Task: estimate the hybrid DFT (HSE06) result for Al10 Ge2 O19 [No. 36].
Answer: optical dielectric constant 2.74, refractive index 1.66, birefringence Δn 0.002, sub-bandgap reflectance 0.061 and αe 30.4 Å³ per formula unit

Task: estimate the r2SCAN+U+rVV10 result for TlMnBrCl2 [P4/mmm].
Answer: me* in the ab plane 0.33 m₀ and effective electron mass in the c direction 0.60 m₀

Task: estimate the DFT (r2SCAN) result for hexagonal Pt2Si.
Answer: net spin moment 0.00 Bohr magnetons per atom

Q: What does DFT (r2SCAN) give for NiGa on an InP(001) substrate?
A: The interfacial energy is 0.796 J m⁻².

Q: What does DFT (r2SCAN) give for Mn6FeRu [Cmmm]?
A: The average QTAIM charge of Mn is 0.23 e, the average QTAIM charge of Fe is -0.31 e and the average QTAIM charge of Ru is -1.09 e.

Task: estimate the PET-OMat-S (machine-learned potential) result for Ag1 Ni1 Sn6 [No. 147].
Answer: maximum zone-centre vibrational frequency of the computational cell 204.7 cm-1 and relative energy E_rel (reference: R-3 ordering) 24.78 meV atom⁻¹

Task: estimate the DFT (r2SCAN) result for Hf1 Si1 Zr1 [No. 189].
Answer: abs. cross section per particle volume (small sphere in water, 400–700 nm) 16 μm²/μm³ and abs. cross section per particle volume (small sphere in water, 700–1350 nm) 3.6 μm²/μm³

Q: What does r2SCAN+rVV10 give for Te [No. 221]?
A: The net spin moment is 0.00 Bohr magnetons per atom.

Task: estimate the r2SCAN+D4 result for Mg6 S5 Se1 [No. 189].
Answer: reciprocal of the direction-averaged inverse hole effective mass 0.592 m₀, maximum zone-centre vibrational frequency of the computational cell 414.1 cm-1 and E_mix (ref. MgSe and MgS, both P63/mmc) 7.026 meV atom⁻¹

Q: What does DFT (r2SCAN) give for C2 Hf4 In1 Tl1 [No. 187]?
A: The abs. cross section per particle volume (small sphere in water, 400–700 nm) is 15 μm²/μm³ and the abs. cross section per particle volume (small sphere in water, 700–1350 nm) is 5.3 μm²/μm³.

Q: What does MN12-L give for Be1 Cl4 Cu2 [No. 121] (at a pressure of 8 GPa)?
A: The computed direct band gap is 2.659 eV.

Q: What does DFT (r2SCAN) give for Au1 In2 Pd2 [No. 127]?
A: The Pd–In nearest-neighbor distance is 2.67 angstrom and the Pd–Au nearest-neighbor distance is 2.86 angstrom.

Q: What does DFT (r2SCAN) give for N3 Ta2 V1 [No. 155]?
A: The density is 12.47 g/cc, the ⟨dNN⟩ is 2.166 angstrom, the lattice parameter a is 4.992 angstrom, the unit-cell edge length c is 8.415 angstrom and the average nearest-neighbor distance at the 6-coordinate Ta site is 2.175 angstrom.

Task: estimate the DFT (r2SCAN) result for Cu1 S1 Sc1 Se1 [No. 12].
Answer: electron density-of-states effective mass 3.2 m₀, effective conduction band density of states (300 K) 1.4e+20 per cm³, splitting between the lowest and second-lowest conduction bands 0.21 eV, hole effective mass 0.46 m₀, density of states effective mass of holes 0.55 m₀ and effective density of states in the valence band at 300 K 1e+19 per cm³

Q: What does r2SCAN with HSE06 band edges give for O vacancy in β-Zn2V2O7 [C2/m] (site 2c at 0 0 0.5) (remark: further charges may be stable; The perfect crystal gains by a distortion that a defect or a carrier set off in another calculation, so it is probably unstable at 0 K, and these numbers are for the undistorted form)?
A: The full width at half maximum of the emission band at 300 K for hole capture at charge +1 is 0.72 eV.

Q: What does r2SCAN+rVV10 give for As1 La4 N1 Se2 [No. 10]?
A: The CIELAB lightness L* is 52, the CIELAB red-green coordinate a* is -9, the CIE 1976 b* coordinate is -9 and the C* is 13.

Q: What does DFT (r2SCAN) give for Ag1 In9 Ni5 [No. 157] ((0001) in-plane biaxial strain of +1%)?
A: The strain perpendicular to the (0001) plane is -0.610 %.

Q: What does r2SCAN + SOC give for n-type carriers in Ag1 O8 Sc1 Se2 [No. 12]?
A: The peak relaxation-time-normalized power factor at 300 K is 6.9 ×10¹⁰ W/(m K² s), the peak relaxation-time-normalized power factor at 600 K is 20 ×10¹⁰ W/(m K² s) and the peak relaxation-time-normalized power factor at 900 K is 32 ×10¹⁰ W/(m K² s).

Task: estimate the r2SCAN + SOC result for electrons in WP2 [Cmc21] (remark: The undoped crystal's own electrons and holes change the coefficient by 10 μV/K or more up to 10²¹ per cm³ at 300 K, up to 10²¹ at 600 K and up to 10²¹ at 900 K, and the second set's often at heavier doping and lower temperature too. Those values, of which some even have their sign reversed, hang on the overlap, and on giving electrons and holes the same relaxation time. r2SCAN can close a real gap. HSE06 gives these bands no gap).
Answer: peak relaxation-time-normalized power factor at 600 K 0.043 ×10¹⁰ W/(m K² s) and peak relaxation-time-normalized power factor at 900 K 0.52 ×10¹⁰ W/(m K² s)

Q: What does hybrid DFT (HSE06) give for the (001) surface of BaCuSi2O6 [I4/mmm] (ending in half a plane of Ba over CuO4, from the bulk band edges)?
A: The surface IP is 4.65 eV.

Task: estimate the DFT (r2SCAN) result for Al3 Cu2 Hf1 Ni1 Ti2 [No. 38].
Answer: spectral reflectance R(λ) at 450 nm 46 %, spectral reflectance R(λ) at 550 nm 56 %, spectral reflectance R(λ) at 633 nm 56 % and spectral reflectance R(λ) at 650 nm 56 %

Q: What does hybrid DFT (HSE06) give for Mo3 S4 Se4 W1 [No. 156]?
A: The optical dielectric constant is 11.7, the refractive index is 3.43, the birefringence Δn is 1.414, the sub-bandgap reflectance is 0.300 and the αe is 43.3 Å³ per formula unit.

Q: What does dielectric-dependent PBE0 give for the interface between a-Al0.5Si0.5O1.27N0.32 and InAlAs2 (remark: a learned potential made the glass; this method failed its lab check)?
A: The computed insulator band gap is 6.894 eV.

Task: estimate the r2SCAN+SOC result for Ag1 Cu2 I4 [No. 111] (under biaxial strain of +2.4% in the (001) plane, other dimensions fixed).
Answer: computed band gap 0.00 eV